{"compound": "Mg2Pt9Sn", "space_group": "P4/mmm", "method": "DFT (r2SCAN)", "Pt 5d PDOS at EF (states/eV/Pt atom)": 0.79, "Sn 5s PDOS at EF (states/eV/Sn atom)": 0.14, "Sn 5p PDOS at EF (states/eV/Sn atom)": 0.19}
{"compound": "YNi2", "space_group": "P63/mmc", "method": "the RPA on formation and cohesion (on r2SCAN's orbitals)", "RPA atomization energy per atom [eV per atom]": 4.64, "energy of formation from the elements within the RPA [eV per atom]": -0.37}